First-principles data

| compound | space group | functional | result |
|---|---|---|---|
| Ti2PtCu | P4/mmm | RPBE | unit cell volume (4 atoms) 62.56 Å³ |
| Chevrel-phase BaMo6S8 | - | DFT (r2SCAN) | unit cell volume (hexagonal axes) 904.9 Å³; number of atoms in the cell 45; volume per atom 20.11 Å³ |
| Zr2TaN3 | Immm, no. 71 | r2SCAN+D3(BJ) | unit cell volume (12 atoms) 136.8 Å³ |
| Zr2Sn | I4/mmm, no. 139 | DFT (r2SCAN) | unit cell volume 273.8 Å³; number of atoms in the cell 12 |